First-principles data

Crystal  Space group  Theory  Result
Zr₅Zn₂Bi  I4/mcm  DFT-r2SCAN  ρλ product along the least favorable axis 32.3 ×10⁻¹⁶ Ω m²; transport spin polarisation 23 %
YMgRh₄Sb₂  R3̄m  DFT-r2SCAN  ρλ product along the least favorable axis 16.6 ×10⁻¹⁶ Ω m²
YCoSn₃  I4mm  DFT-r2SCAN  ρλ product along the least favorable axis 29.6 ×10⁻¹⁶ Ω m²
Ti₂ZnSn  I4/mmm  DFT-r2SCAN  ρλ product along the least favorable axis 14.0 ×10⁻¹⁶ Ω m²
DyZnGa  P6₃/mmc  DFT-r2SCAN  ρλ product along the least favorable axis 36.8 ×10⁻¹⁶ Ω m²
BaSc₂Pd₉  R3̄m  DFT-r2SCAN  ρλ product along the least favorable axis 30.9 ×10⁻¹⁶ Ω m²
Ta₅Ni₄P₄  I4/m  DFT-r2SCAN  ρλ product along the least favorable axis 26.9 ×10⁻¹⁶ Ω m²
YCu₆In₆  Immm  DFT-r2SCAN  ρλ product along the least favorable axis 20.3 ×10⁻¹⁶ Ω m²